Calculated properties

Calculations on In7GaAs8 in F-43m with r2SCAN+rVV10 yield a unit-cell volume of 1753 Å³ and a number of formula units Z of 4.
With GFN1-xTB (tight binding), we obtain for SnGe in P3m1 a volume of the unit cell of 228.8 Å³ and a number of formula units Z of 4.
Calculations on FeF3 in C2/m with r2SCAN+U+rVV10 yield a unit-cell volume of 210.9 Å³ and a number of formula units Z of 4.
Calculations on CaTa3ON5 in Cmcm with r²SCAN yield a volume of the conventional unit cell (Z = 8) of 981.6 Å³.
Calculations on orthorhombic MnRbS3U in Cmcm with r2SCAN+rVV10 yield a cell volume V of 619.2 Å³ and a number of formula units Z of 4.
Calculations on Fe4Ir in I4/m with PET-OMat-S (machine-learned potential) yield a unit cell volume of 123.6 Å³, a number of atoms in the cell of 10 and a volume per atom of 12.36 Å³.
With r2SCAN+D3(BJ), we obtain for zinc-blende CdS in F-43m a conventional cell volume of 199.4 Å³ and a number of formula units Z of 4.
Calculations on cubic TiO2 (titanium(IV) oxide) in Fd-3m with r²SCAN yield a cell volume of 581.2 Å³ and a number of atoms in the cell of 24.
With r2SCAN+rVV10, we obtain for orthorhombic Cl6PbSn2 in P212121 a unit-cell volume of 933.1 Å³, a number of formula units Z of 4 and a volume per atom of 25.92 Å³.
With EAM (force field), we obtain for monoclinic CoNi4Pd in P2/m a cell volume V of 70.05 Å³, a number of atoms in the cell of 6 and a volume per atom of 11.67 Å³.
Calculations on monoclinic EuGa in C2/m with r²SCAN yield a volume of the conventional unit cell of 413.3 Å³ and a number of formula units Z of 8.
Calculations on hexagonal BaHgO2 in P-6m2 with r²SCAN yield a conventional cell volume of 92.40 Å³ and a number of atoms in the cell of 4.